DFT results

1. colusite Cu₁₃Ge₃WS₁₆: r2SCAN meta-GGA elastic constant C11 111 GPa, elastic constant C12 64.1 GPa, elastic constant C44 46.6 GPa